Computed values

orthorhombic YLuAt6 in Amm2, no. 38 by HSE06+D3(BJ) => calculated electronic band gap 2.50 eV
Hf2Cr3Co in C2/m by r2SCAN => calculated electronic band gap 0.00 eV
tetragonal CaB2C2 in I4/mcm, no. 140 by GW (G0W0 from r2SCAN) => calculated electronic band gap 1.02 eV
trigonal In2AlP3 in P-3m1, no. 164, -1% isotropic strain within the (0001) plane by r2SCAN+rVV10 => calculated electronic band gap 0.00 eV
monoclinic Ce2PaUN4 in P2/m, no. 10 by HSE06 => calculated electronic band gap 0.00 eV
monoclinic C10H11N3O2S in Cc, no. 9 by r2SCAN+rVV10 => calculated electronic band gap 3.38 eV
rhombohedral MgCu2Se2 (11-20) surface in R-3m, no. 166, 7.8 Å thin film by HSE06 => calculated electronic band gap 1.81 eV
Ni3Ge in P63/mmc, +2.4% uniaxial strain along [1-100] by HSE06 => calculated electronic band gap 0.00 eV
cubic Pd2AuIn in Fm-3m, no. 225 by HSE06 => calculated electronic band gap 0.00 eV
cubic Fr2BaSrF6 in Fm-3m, no. 225, +2% isotropic strain within the (111) plane by HISS => calculated electronic band gap 8.34 eV
Ge2As2Se5 in P-3m1 by r2SCAN+rVV10 => calculated electronic band gap 0.56 eV
rhombohedral Pd2S3 in R-3m, no. 166 by r2SCAN+rVV10 => calculated electronic band gap 0.00 eV